r²SCAN+rVV10 gives AlNiAsSe (space group P3m1) an energy relative to the most stable decomposition products of 80 meV per atom and a total density of states (TDOS) at EF of 0.30 per eV per atom.
HSE06 hybrid DFT gives HfHgCuNaO4 (space group P2/m) an energy relative to the most stable decomposition products of 54 meV per atom.
r²SCAN+U gives V5MnO12 (space group Pm) an energy relative to the most stable decomposition products of 38 meV per atom.
r2SCAN meta-GGA gives AuSbO3 (space group C2/m) (remark: with spin-orbit coupling) an energy relative to the most stable decomposition products of 54 meV per atom.
r²SCAN+U gives WMn2Ca3O9 (space group P21/c) an energy relative to the most stable decomposition products of 25 meV per atom and a total density of states (TDOS) at EF of 0.03 per eV per atom.